Simulation summary

compound & space group & functional & real permittivity ε′ at 633 nm & imaginary permittivity ε″ at 633 nm \\
\hline
Y$_{6}$Ir$_{5}$Cu & Immm, orthorhombic & r2SCAN meta-GGA & -6.8 & 11 \\
TiNbSnN & P$\bar{6}$m2, hexagonal & r2SCAN meta-GGA & -4.1 & 16 \\
Co$_{3}$Ga & P6$_{3}$/mmc, hexagonal & r2SCAN meta-GGA & -11 & 19 \\
Pd$_{2}$CuAl & P4/mmm, tetragonal & r2SCAN meta-GGA & -8.0 & 14 \\